Computed values

In4Se3S [P3m1, No. 156] was studied in PBE+D3, where its conventional cell volume (8 atoms) equals 234.3 Å³ and its volume per atom equals 29.29 Å³. Within r2SCAN+rVV10, Ir2LaB2C [I4/mmm, No. 139] is found to have a conventional cell volume of 156.4 Å³, a number of formula units Z of 2 and a volume per atom of 13.03 Å³. Within PET-MAD-S 1.6 (machine-learned potential), Zn2As3I [C2/c, No. 15] is found to have a conventional cell volume of 567.8 Å³ and a number of formula units Z of 4. Cr4Nb2C3 [Amm2, No. 38] was studied in r2SCAN meta-GGA, where its conventional cell volume (Z = 2) equals 221.6 Å³. Na4ZnAsP [R3m] was studied in PET-OMat-S (machine-learned potential), where its conventional cell volume (hexagonal axes, 21 atoms) equals 552.6 Å³ and its volume per atom equals 26.32 Å³. Within HSE06+D3, C6H4BClF3NO2 [C2/c, No. 15] is found to have a conventional cell volume (Z = 8) of 1741 Å³ and a volume per atom of 12.09 Å³. magnesium thioaluminate (MgAl2S4) [P-42m, No. 111] was studied in vdW-DF, where its conventional cell volume (7 atoms) equals 161.0 Å³. Within RPBE, ZnPbS2 [P-4m2, No. 115] is found to have a conventional cell volume of 113.1 Å³, a number of formula units Z of 1 and a volume per atom of 28.28 Å³.